{"compound": "YCrFeCoC", "space_group": "Pmmm", "method": "PBEsol", "longest C bond length in the first coordination shell [Å]": 1.985}
{"compound": "Ge2Si11C", "space_group": "Imm2", "system": "+2.4% biaxial strain in the (100) plane", "method": "r2SCAN", "longest C bond length in the first coordination shell [Å]": 2.173, "out-of-plane strain ε⊥ for the (100) orientation [%]": -1.107}